Simulation summary

r2SCAN meta-GGA predicts that SrLaAuS3 in Cmcm has a band centre from the valence band top (filled shells, S 3p) of -2.31 eV.
MS0 predicts that Li2GeBr4 in #139 has a volume of 29.1 Å³ per atom.
optB88-vdW predicts that the (100) face of Sr2Pt2Al3 in #12 (14.6 Å thin film) has a work function of 3.24 eV.
r2SCAN meta-GGA predicts that MgTaB4 in P6/mmm has a states at Fermi level with spin-orbit coupling of 0.29 per eV per atom and a cohesive energy with spin-orbit coupling of 6.17 eV/atom.